Simulation summary

crystal  symmetry  theory  ωLO,max [cm-1]
BaSi2O2N2  Cmc2_1  r2SCAN meta-GGA  1087
Ag4HfTe4  I-42m  r2SCAN and r2SCAN+rVV10  195